r2SCAN predicts that rhombohedral CdGa2GeO6 in No. 146 has a volume of the unit cell (hexagonal axes, Z = 3) of 312.6 Å³.
r2SCAN predicts that orthorhombic TaTiN2 in No. 51 has a volume of the unit cell of 82.59 Å³ and a number of atoms in the cell of 8.